Calculated properties

Calculations on Na2SiTe4Zn in No. 121 (temperature: 300, mass of: Na, mass: 3.0) with Boltzmann equation in r2SCAN+rVV10, with Na's mass set to 3 yield a mean width of the phonons, as a share of their frequency, at 300 K by the Boltzmann equation in r2SCAN, with one element's mass changed of 8.21 %.